{"compound": "La2CrVO6", "space_group": "P21/c", "method": "HSE06", "total magnetic moment [μB per formula unit]": 0.00}
{"compound": "Gd2PdAuSe5", "space_group": "C2/m", "method": "r²SCAN+rVV10", "remark": "the magnetic order is undecided", "magnetic moment [μB per formula unit]": 0.00}
{"compound": "Sc4CoRu3", "space_group": "I4/mmm", "method": "r2SCAN", "magnetic moment [μB per formula unit]": 0.00}
{"compound": "Hg2InSe3I", "space_group": "P1", "method": "r²SCAN+rVV10", "magnetic moment per formula unit [μB]": 0.00}
{"compound": "W2Re2S4Te3Se", "space_group": "Pm", "method": "r²SCAN+rVV10", "magnetic moment [μB/formula unit]": 0.44}
{"compound": "Bi7SnRu16O48", "space_group": "Cm", "method": "r2SCAN", "remark": "the magnetic order is undecided", "net magnetic moment [μB/formula unit]": 9.00}
{"compound": "Ag3Hg", "space_group": "P63/mmc", "method": "r2SCAN", "total spin moment per formula unit [μB]": 0.00}
{"compound": "UPtGe", "space_group": "Pnma", "method": "r2SCAN", "total magnetic moment [μB per formula unit]": 0.00}
{"compound": "gamma-indium(III) selenide", "method": "r²SCAN+rVV10", "total spin moment [μB/formula unit]": 0.00}
{"compound": "Sr9Mg4AgBi9", "space_group": "Pmc21", "method": "r²SCAN+rVV10", "total spin moment per formula unit [μB]": 0.00}
{"compound": "Ca2Ge7O16", "space_group": "P-4b2", "method": "PBE0", "total magnetic moment [μB/formula unit]": 0.00}
{"compound": "barium titanium selenide", "space_group": "Pna21", "method": "r2SCAN", "net magnetic moment [μB/formula unit]": 0.00}
{"compound": "BiIrSbO7", "space_group": "P-1", "method": "r²SCAN+rVV10", "total magnetic moment per formula unit [μ_B]": 0.00}
{"compound": "SrCa6La", "space_group": "C2/m", "method": "r2SCAN", "total magnetic moment per formula unit [μB]": 0.00}
{"compound": "Ta5Fe4Cu", "space_group": "P4/mmm", "method": "HSEsol", "remark": "another spin order may be lower", "magnetic moment [μB/formula unit]": 4.19}
{"compound": "Y3Al3Mo2O12", "space_group": "Ia-3d", "method": "r²SCAN+U", "remark": "the magnetic order is undecided", "total magnetic moment [μB per formula unit]": 0.00}